First-principles data

Calculations on electrons in CdZnSi2As4 [I-4] with r2SCAN + SOC yield a thermoelectric power at 300 K and a carrier density of 1e+18 cm⁻³ of -223 uV/K, a thermoelectric power at 300 K and a carrier density of 1e+19 cm⁻³ of -120 uV/K, a thermoelectric power at 300 K and a carrier density of 1e+20 cm⁻³ of -77 uV/K and a thermoelectric power at 300 K and a carrier density of 1e+21 cm⁻³ of -44 uV/K.
With HSE06 + SOC, we obtain for electrons as charge carriers in Ag2 Hg1 Se2 Sn1 Te2 [C2] a thermoelectric power at 300 K and a carrier density of 1e+18 cm⁻³ of -166 uV/K and a thermoelectric power at 300 K and a carrier density of 1e+19 cm⁻³ of -52 uV/K.
With HSE06 + SOC, we obtain for electrons as charge carriers in Ba1 La2 O4 [Cmcm] a thermoelectric power at 300 K and a carrier density of 1e+18 cm⁻³ of -451 uV/K, a thermoelectric power at 300 K and a carrier density of 1e+19 cm⁻³ of -257 uV/K, a thermoelectric power at 300 K and a carrier density of 1e+20 cm⁻³ of -97 uV/K and a thermoelectric power at 300 K and a carrier density of 1e+21 cm⁻³ of -24 uV/K.
Calculations on electrons as charge carriers in Ga1 O6 Sb1 Sr2 [I4/m] with HSE06 + SOC yield a thermoelectric power at 300 K and a carrier density of 1e+18 cm⁻³ of -334 uV/K, a thermoelectric power at 300 K and a carrier density of 1e+19 cm⁻³ of -152 uV/K and a thermoelectric power at 300 K and a carrier density of 1e+20 cm⁻³ of -41 uV/K.
Calculations on holes in ordered Mg₀.₁₂₅Cd₀.₈₇₅O [P3m1] with r2SCAN + SOC (remark: The undoped crystal's own electrons and holes change the coefficient by 10 μV/K or more up to 10¹⁹ per cm³ at 600 K and up to 10²⁰ at 900 K, and the second set's often at heavier doping and lower temperature too. Those values, of which some even have their sign reversed, hang on the gap, and on giving electrons and holes the same relaxation time. r2SCAN usually makes a gap too narrow. HSE06 gives these bands a gap of 1.45 eV) yield a thermoelectric power at 300 K and a carrier density of 1e+18 cm⁻³ of 635 uV/K, a thermoelectric power at 300 K and a carrier density of 1e+19 cm⁻³ of 439 uV/K, a thermoelectric power at 300 K and a carrier density of 1e+20 cm⁻³ of 253 uV/K and a thermoelectric power at 300 K and a carrier density of 1e+21 cm⁻³ of 98 uV/K.
With HSE06 + SOC, we obtain for electrons as charge carriers in O5 Sn2 Zn1 [Cmcm] a thermoelectric power at 300 K and a carrier density of 1e+18 cm⁻³ of -322 uV/K, a thermoelectric power at 300 K and a carrier density of 1e+19 cm⁻³ of -142 uV/K and a thermoelectric power at 300 K and a carrier density of 1e+20 cm⁻³ of -38 uV/K.
Calculations on electrons as charge carriers in 3R-ZrCl₂ [R3m] with HSE06 + SOC yield a thermoelectric power at 300 K and a carrier density of 1e+18 cm⁻³ of -606 uV/K, a thermoelectric power at 300 K and a carrier density of 1e+19 cm⁻³ of -409 uV/K, a thermoelectric power at 300 K and a carrier density of 1e+20 cm⁻³ of -222 uV/K and a thermoelectric power at 300 K and a carrier density of 1e+21 cm⁻³ of -76 uV/K.
Calculations on holes in Ho2 O2 S1 [P-3m1] with hybrid DFT (HSE06) yield a thermoelectric power at 300 K and a carrier density of 1e+18 cm⁻³ of 616 uV/K, a thermoelectric power at 300 K and a carrier density of 1e+19 cm⁻³ of 418 uV/K, a thermoelectric power at 300 K and a carrier density of 1e+20 cm⁻³ of 224 uV/K and a thermoelectric power at 300 K and a carrier density of 1e+21 cm⁻³ of 58 uV/K.
With HSE06 + SOC, we obtain for electrons as charge carriers in La4 O4 Se4 Ti1 [C2/m] a thermoelectric power at 300 K and a carrier density of 1e+18 cm⁻³ of -610 uV/K, a thermoelectric power at 300 K and a carrier density of 1e+19 cm⁻³ of -411 uV/K, a thermoelectric power at 300 K and a carrier density of 1e+20 cm⁻³ of -211 uV/K and a thermoelectric power at 300 K and a carrier density of 1e+21 cm⁻³ of -12 uV/K.
With r2SCAN + SOC, we obtain for holes in Al10 O16 Zn1 [R3m] (remark: The holes are so heavy that they may hop rather than move in bands, which the calculation assumes) a thermoelectric power at 300 K and a carrier density of 1e+18 cm⁻³ of 766 uV/K, a thermoelectric power at 300 K and a carrier density of 1e+19 cm⁻³ of 567 uV/K, a thermoelectric power at 300 K and a carrier density of 1e+20 cm⁻³ of 369 uV/K and a thermoelectric power at 300 K and a carrier density of 1e+21 cm⁻³ of 168 uV/K.
With r2SCAN + SOC, we obtain for electrons in RbSr(CO3)F [P-6m2] a thermoelectric power at 300 K and a carrier density of 1e+18 cm⁻³ of -422 uV/K, a thermoelectric power at 300 K and a carrier density of 1e+19 cm⁻³ of -230 uV/K and a thermoelectric power at 300 K and a carrier density of 1e+20 cm⁻³ of -78 uV/K.
Calculations on holes in Ba1 Sb1 [P-62m] with HSE06 + SOC yield a thermoelectric power at 300 K and a carrier density of 1e+18 cm⁻³ of 420 uV/K, a thermoelectric power at 300 K and a carrier density of 1e+19 cm⁻³ of 229 uV/K and a thermoelectric power at 300 K and a carrier density of 1e+20 cm⁻³ of 80 uV/K.
Calculations on electrons as charge carriers in As1 K1 Zn1 [P6₃/mmc] with r2SCAN + SOC yield a thermoelectric power at 300 K and a carrier density of 1e+18 cm⁻³ of -223 uV/K, a thermoelectric power at 300 K and a carrier density of 1e+19 cm⁻³ of -78 uV/K and a thermoelectric power at 300 K and a carrier density of 1e+20 cm⁻³ of -31 uV/K.
Calculations on holes in Pd1 Pt3 Se8 [R-3m] with HSE06 + SOC yield a thermoelectric power at 300 K and a carrier density of 1e+18 cm⁻³ of -78 uV/K, a thermoelectric power at 300 K and a carrier density of 1e+19 cm⁻³ of 49 uV/K, a thermoelectric power at 300 K and a carrier density of 1e+20 cm⁻³ of 139 uV/K and a thermoelectric power at 300 K and a carrier density of 1e+21 cm⁻³ of 32 uV/K.
Calculations on electrons in Ag2ZnGeSe4 [I-4] with HSE06 + SOC yield a thermoelectric power at 300 K and a carrier density of 1e+18 cm⁻³ of -229 uV/K, a thermoelectric power at 300 K and a carrier density of 1e+19 cm⁻³ of -81 uV/K and a thermoelectric power at 300 K and a carrier density of 1e+20 cm⁻³ of -23 uV/K.
With HSE06 + SOC, we obtain for holes in Bi2Te3-type In₂Te₃ [R-3m] a thermoelectric power at 300 K and a carrier density of 1e+21 cm⁻³ of 2 uV/K.